DFT results

We ran RPBE on the (110) surface of Ga<sub>3</sub>MnMg<sub>2</sub> (Cmcm) (remark: on (110), next to Ga, Mg and Mn) and found that its E<sub>ads</sub>(dissociated N<sub>2</sub>, adjacent fragments, RPBE) is 1.04 eV.